{"formula": "GaTiSbO6", "sg": "P42nm, #102", "case": "conduction-band electrons", "xc": "r²SCAN+SOC", "thermoelectric power at 900 K and a carrier density of 1e+18 cm⁻³ [μV/K]": -686, "thermoelectric power at 900 K and a carrier density of 1e+19 cm⁻³ [μV/K]": -488, "thermoelectric power at 900 K and a carrier density of 1e+20 cm⁻³ [μV/K]": -294, "thermoelectric power at 900 K and a carrier density of 1e+21 cm⁻³ [μV/K]": -131}
{"formula": "WO3", "sg": "Pbcn", "xc": "r²SCAN+SOC", "spin-splitting energy ΔE (VB) [meV]": 0.00, "valence-band spin-splitting coefficient α [eV Å]": 0.00, "spin-splitting energy ΔE (CB) [meV]": 0.00, "conduction band spin splitting parameter αc [eV Å]": 0.00}
{"formula": "LaFe4Al8", "sg": "P1", "case": "element: Fe", "xc": "r²SCAN, contact part", "Bhf at Fe (Fermi contact term) [T]": 11.4}
{"formula": "Ni2InBi", "sg": "P-6m2", "case": "neutral In-on-Bi antisite (site 1 of 2), 36-atom cell, from the pure elements", "xc": "DFT-r2SCAN", "formation enthalpy [eV]": -0.49}
{"formula": "Y2Ir2Al", "sg": "Immm", "xc": "DFT-r2SCAN", "volume [Å³ per atom]": 20.2}
{"formula": "amorphous Fe86Hf8C6", "xc": "DFT-r2SCAN", "remark": "a learned potential made the glass; this method failed its lab check", "κ_lat at T = 300 K [W/m-K]": 0.73}
{"formula": "BaAu2(SO4)4", "sg": "C2/m, #12", "case": "temp. 600 K", "xc": "DFT-r2SCAN", "lattice thermal conductivity along the a axis [W/m-K]": 0.45, "lattice part of the thermal conductivity along c [W/m-K]": 0.67}
{"formula": "La2LuScO6 (lanthanum lutetium scandium oxide)", "sg": "P-6m2, #187", "case": "Cl_{O} defect (next to 3 Lu), substitution level 1/24", "xc": "DFT-PBEsol", "remark": "doubtful: two programs disagree under PBEsol", "substitution energy E_sub [eV]": 3.54}
{"formula": "C6H15N3O7", "sg": "C2/c, #15", "xc": "r²SCAN+rVV10", "ΔHf [eV per atom]": -0.55}
{"formula": "NbMoCu2Al4 intermetallic", "sg": "P-4m2, #115", "xc": "MACE-MPA-0 (machine-learned potential)", "volume [Å³ per atom]": 14.8}
{"formula": "RbY3(CN2)5", "sg": "Pnna, #52", "xc": "DFT-r2SCAN", "volume [Å³ per atom]": 16.3}
{"formula": "Ca2RuGe2 (calcium ruthenium germanide)", "sg": "C2/m, #12", "case": "(20-1) surface plane", "xc": "DFT-r2SCAN", "E_surf [J m⁻²]": 0.59}
{"formula": "CsK2Sc(PO4)2", "sg": "P-3m1", "case": "(01-11) surface, ending in half a plane of CsO2 over K, from the bulk band edges", "xc": "DFT-r2SCAN", "conduction band minimum below the vacuum level [eV]": 0.88}
{"formula": "a-La40O60 (at.%)", "case": "N_{i} defect, site average", "xc": "DFT-HSE06", "remark": "this method failed its lab check; a learned potential made the glass", "(+/0) CTL above the VBM [eV]": 2.11, "(+/0) CTL below the CBM [eV]": 2.68, "(0/-) CTL above the VBM [eV]": 2.36, "(0/-) CTL below the CBM [eV]": 2.43, "(-/2-) CTL above the VBM [eV]": 3.15, "(-/2-) CTL below the CBM [eV]": 1.64}
{"formula": "Ni(VO)2(PO4)2·4H2O", "sg": "I4/m, #87", "xc": "r²SCAN+U and HSE06", "wavenumber of the most intense infrared band [cm^-1]": 3518, "integrated molar absorption coefficient of the strongest IR band [km/mol]": 8645, "total intensity of the IR-active modes [km/mol]": 25061, "frequency of the highest polar LO mode [cm^-1]": 3604}
{"formula": "Al2CS", "sg": "I-42d, #122", "xc": "r²SCAN shifted to the HSE06 gap", "n⊥c (λ = 589 nm)": 2.54, "real part of the refractive index for E ∥ c at 589 nm": 2.47}